First-principles data

- BaSn(PO₄)₂ in P3̄, #147: r²SCAN number of electrons in occupied 5p states per Ba atom 6.0, Ba 5p-band center vs. VBM (occupied states) -10.17 eV, number of electrons in occupied 5s states per Sn atom 0.6, Sn 5s-band center vs. VBM (occupied states) -8.25 eV, number of electrons in occupied 5p states per Sn atom 0.9, Sn 5p-band center vs. VBM (occupied states) -5.82 eV
- C15H8Co2MoO8 in P-1: r²SCAN+rVV10 calculated VBM–CBM gap 2.01 eV
- HfSe₂(0001)/CaF₂(111): r²SCAN+rVV10 interfacial work of separation 0.296 J/m², shortest distance across the interface 3.38 Å, interfacial dipole shift -0.368 eV
- V₄Pd₅Pt₃ in C2, #5, +4.5% biaxial strain parallel to (001), zero out-of-plane strain: r²SCAN electronic density of states near the Fermi level (within about 0.4 eV) 0.862 states/eV per atom, mean in-plane stress σ_∥ (positive = tensile) 17.16 GPa
- iron(III) sulfate in P2₁/c, #14: r²SCAN+U incompressibility 57 GPa
- Ni(NO3)2 in R-3: HSE maximum absolute local magnetic moment on Ni (atomic-sphere integration) 1.75 Bohr magnetons
- CsTl(010) in Fddd, #70, CsTl-terminated, with Cs₄Tl₄ beneath: r²SCAN mean of the two principal surface stresses (tension positive) 0.0 N/m
- Mn₂(PO₄)₃ in R3̄, #148: r²SCAN+U G 48 GPa